First-principles data

At the r2SCAN level, MgRh$_{3}$Ga$_{2}$ [#191] shows a formation energy from the elements of -0.39 eV per atom.
According to r2SCAN, Ca$_{2}$Rh$_{5}$ZnSi$_{2}$ [#127] has a crystallographic density D$_{x}$ of 7.56 g/cm3.
According to r2SCAN with HSE06 band edges, a Ca atom occupying a Na lattice site in Na$_{2}$PdO$_{2}$ [#71] (remark: further charges may be stable) has a PL band width W(300 K) for hole capture by the 0 state of 0.57 eV.
According to HSE06, the Fe$_{3}$B$_{2}$(101) surface [#127] (3.8 Å thick film) (remark: doubtful) has a vacuum work function of 4.41 eV.
According to HSE06, In$_{3}$Al$_{2}$BAs$_{6}$ [#8] has a formation energy from the elements of -0.26 eV per atom.
According to r2SCAN, Ca$_{2}$MgScSe$_{4}$ [#10] has a hyperbolic spectral bandwidth Δ(ħω) of 0.22 eV and an average interband dielectric loss factor ε″ over the 800–2500 nm band of 1.1.
According to evGW0@r2SCAN, Mo$_{3}$Se$_{4}$Te$_{2}$ [#156] (at 3 GPa) has a theoretical minimum direct energy gap of 1.232 eV.
According to r2SCAN, GeSi$_{5}$ [#164] (under uniaxial strain of +2% in the [0001] direction, other dimensions fixed) (remark: without LO-TO splitting) has a highest Γ-point phonon frequency of 503 cm-1.
At the r2SCAN+rVV10 level, a film of β-MoTe$_{2}$(001) on HgCdO$_{2}$(100) (remark: this method failed a lab check: work of separation) shows an interface separation energy of 0.50 J m⁻².
At the r2SCAN+rVV10 level, a film of Na$_{3}$AgO$_{2}$(110) on cubic CdS(110) shows an interface separation energy of 0.94 J m⁻², a shortest nearest-neighbor distance across the interface of 2.12 Å and an interfacial dipole of -2.46 eV.
At the r2SCAN level, Ho$_{2}$O$_{2}$(CN$_{2}$) [#164] (evaluated at temperature T = 600 K) shows a frequency ω at which the normalized cumulative κ$_{L}$ reaches 50% of 77 cm-1 and a frequency ω at which the normalized cumulative κ$_{L}$ reaches 90% of 173 cm-1.
According to r2SCAN, SiPN$_{3}$ [#9] (evaluated at temperature T = 300 K) has a size of cubic forces relative to harmonic forces in per cent for classical thermal motion of 11, a percentage contribution of four-phonon processes to the scattering of heat-carrying phonons of 4 and a percentage of lattice thermal conductivity from wave-like tunnelling of 0.00.
According to r2SCAN, Fe$_{4}$Ge [#87] has a theoretical VBM–CBM gap of 0.00 eV.
At the r2SCAN + SOC level, CdO [#136] shows a VB spin splitting of 0.00 meV, a valence-band spin-splitting coefficient α of 0.00 eV Å, a conduction band spin-splitting energy of 0.00 meV and a spin-splitting coefficient α$_{CB}$ of 0.00 eV Å.
According to r2SCAN+rVV10, Li3Pu2Br8 [P-1] has an electron effective mass at 4° from the b axis of 48 m₀.
According to LDA, SrMnAs [P4/nmm] (remark: not the ground state) has a net magnetic moment μ of 0.62 μ_B/atom.